Simulation summary

formula  space group  theory  formation energy [eV per atom]
Y2ZrN3  I4/mmm  PET-OMAD-S (machine-learned potential)  -1.9